SrLuF5 (strontium lutetium fluoride) (space group C2/c, no. 15) | r²SCAN | cell volume: 371.0 Å³ | number of atoms in the cell: 28